First-principles data

CoTi₅N₆ [C2/m, No. 12] by r2SCAN => E_hull 46 meV per atom, cohesive energy (E_coh) 6.35 eV per atom, DOS(EF) 0.35 per eV per atom, γ_bare 10.0 mJ/(mol K²), mass density 5.61 g/cm3
LaCrC₂ [Amm2, No. 38], under 2 GPa by PBEsol+DMFT => Sommerfeld coefficient γ 17.508 mJ/(mol K²)
MgS [R3m] by r2SCAN => average linear CTE at 300 K 5.570 ppm/K, Grüneisen γ(300 K) 0.635, Cp at 300 K 43.72 J/(mol K), entropy at 298.15 K 49.08 J/(mol K) [experiment: MgS (Fm-3m): heat capacity 45.6 J/(mol K) (298 K); MgS (cubic, Fm-3m): linear thermal expansion coefficient 14.6 10⁻⁶/K, standard entropy 50.3 J/(mol K) (298 K)]
NbMoAs4 [Cm] by r2SCAN => E_hull 19 meV per atom, cohesive energy (E_coh) 4.34 eV per atom, DOS(EF) 0.49 per eV per atom, γ_bare 6.96 mJ/(mol K²), mass density 7.68 g/cm3
CaIrZnSn [Cmc2₁, No. 36] by r2SCAN => E_hull 23 meV per atom, cohesive energy (E_coh) 4.01 eV per atom, DOS(EF) 0.42 per eV per atom, γ_bare 3.92 mJ/(mol K²), mass density 8.45 g/cm3, formation energy with SOC -0.517 eV per atom
Ca₃Ag₈ [Im-3m, No. 229] by r2SCAN => E_hull 38 meV per atom, cohesive energy (E_coh) 2.86 eV per atom, DOS(EF) 0.41 per eV per atom, γ_bare 10.6 mJ/(mol K²), mass density 6.69 g/cm3
θ-copper dialuminide (CuAl2) [I4/mcm, No. 140] by r2SCAN => heat capacity at constant volume (50 K) 12.0 J/(mol K), heat capacity at constant volume (100 K) 37.8 J/(mol K), heat capacity at constant volume (200 K) 61.2 J/(mol K), heat capacity at constant volume (298 K) 68.1 J/(mol K), heat capacity at constant volume (600 K) 73.2 J/(mol K), heat capacity at constant volume (1000 K) 74.1 J/(mol K) [experiment: heat capacity 73.56 J/(mol K) (290 to 373 K, mean over 17-100 C)]
ordered Sc₁.₅Ga₀.₅N [P6₃/mmc, No. 194], element: Ga, at: M by r²SCAN, harmonic, at constant volume => r2SCAN harmonic phonon heat capacity at 298 K 60.9 J/(mol K)
Nb₄Mn₃Ru [Pmmm, No. 47] by r2SCAN => E_hull 84 meV per atom, cohesive energy (E_coh) 5.27 eV per atom, DOS(EF) 0.36 per eV per atom, γ_bare 6.72 mJ/(mol K²), mass density 9.05 g/cm3
Ba₂NiPt₄Sb₃ [P-4m2, No. 115] by r2SCAN => E_hull 60 meV per atom, cohesive energy (E_coh) 4.65 eV per atom, DOS(EF) 0.46 per eV per atom, γ_bare 10.9 mJ/(mol K²), mass density 10.63 g/cm3, formation energy with SOC -0.717 eV per atom
Mg₂Cu₂Ge [C2/c, No. 15] by r2SCAN => E_hull 95 meV per atom, cohesive energy (E_coh) 3.16 eV per atom, DOS(EF) 0.25 per eV per atom, γ_bare 2.90 mJ/(mol K²), mass density 5.19 g/cm3
cadmium monoxide (CdO) [P6₃/mmc, No. 194] by r2SCAN => vibrational contribution to the entropy at 50 K 6.4 J/(mol K), vibrational contribution to the entropy at 100 K 18.4 J/(mol K), vibrational contribution to the entropy at 200 K 39.8 J/(mol K), vibrational contribution to the entropy at 298 K 56.0 J/(mol K), vibrational contribution to the entropy at 600 K 88.2 J/(mol K), vibrational contribution to the entropy at 1000 K 113.2 J/(mol K) [experiment: CdO (rock-salt): standard entropy 54.8 J/(mol K) (298 K)]
Ca₂Zn₅Al [Cmcm, No. 63] by r2SCAN => E_hull 52 meV per atom, cohesive energy (E_coh) 2.15 eV per atom, DOS(EF) 0.50 per eV per atom, γ_bare 9.36 mJ/(mol K²), mass density 4.56 g/cm3
TaAu₈ [I4/mmm, No. 139] by r2SCAN => E_hull 78 meV per atom, cohesive energy (E_coh) 3.88 eV per atom, DOS(EF) 0.39 per eV per atom, γ_bare 8.28 mJ/(mol K²), mass density 18.23 g/cm3, formation energy with SOC 0.036 eV per atom
AlSiTe₃ [P-31m, No. 162] by r²SCAN+rVV10, quasi-harmonic to first order, at constant pressure, with the electrons' part, if any => r2SCAN-calculated heat capacity Cp at 300 K 116.0 J/(mol K)
LaGaBr [P-3m1, No. 164] by r²SCAN+rVV10 => E_hull 0.0 meV per atom, cohesive energy (E_coh) 4.42 eV per atom, DOS(EF) 0.13 per eV per atom, γ_bare 0.93 mJ/(mol K²), mass density 5.47 g/cm3